Simulation summary

According to DFT-r2SCAN, La5ScAg6 (Immm, no. 71) has a hyperbolic bandwidth of 0.00 eV and an avg. Im ε_inter for λ from 800 to 2500 nm of 32.

According to r2SCAN+rVV10, Cu2(SeH)Se (C2/m) has a hyperbolic bandwidth of 0.00 eV and an avg. Im ε_inter for λ from 800 to 2500 nm of 14.

At the DFT-r2SCAN level, Ba2Pd3PtAs4 (P-4m2, no. 115) shows a hyperbolic bandwidth of 0.00 eV and an avg. Im ε_inter for λ from 800 to 2500 nm of 27.

At the DFT-r2SCAN level, Ca3Pd7Ga4 (C2/m, no. 12) shows a hyperbolic bandwidth of 0.00 eV and an avg. Im ε_inter for λ from 800 to 2500 nm of 45.

At the DFT-r2SCAN level, Rh3PtGa2 (P2/m) shows a hyperbolic bandwidth of 0.00 eV and an avg. Im ε_inter for λ from 800 to 2500 nm of 46.

According to DFT-r2SCAN, Sc2Ni4Ga3 (Cmce, no. 64) has a hyperbolic bandwidth of 0.00 eV and an avg. Im ε_inter for λ from 800 to 2500 nm of 42.

At the DFT-r2SCAN level, Nb4PtC2 (Cmcm, no. 63) shows a hyperbolic bandwidth of 0.00 eV and an avg. Im ε_inter for λ from 800 to 2500 nm of 53.

At the DFT-r2SCAN level, SrNi5Sb3 (Cmcm) shows a hyperbolic bandwidth of 0.00 eV and an avg. Im ε_inter for λ from 800 to 2500 nm of 37.

At the DFT-r2SCAN level, Ca4RhSn8 (Pmm2, no. 25) shows a hyperbolic bandwidth of 0.00 eV and an avg. Im ε_inter for λ from 800 to 2500 nm of 55.

At the DFT-r2SCAN level, Y2PdAu3Al4 (P-4m2) shows a hyperbolic bandwidth of 0.00 eV and an avg. Im ε_inter for λ from 800 to 2500 nm of 32.

At the DFT-r2SCAN level, Sr2Zn5Al (Cmcm, no. 63) shows a hyperbolic bandwidth of 0.00 eV and an avg. Im ε_inter for λ from 800 to 2500 nm of 47.

According to DFT-r2SCAN, Mg14ZnSn (Amm2, no. 38) has a hyperbolic bandwidth of 0.00 eV and an avg. Im ε_inter for λ from 800 to 2500 nm of 84.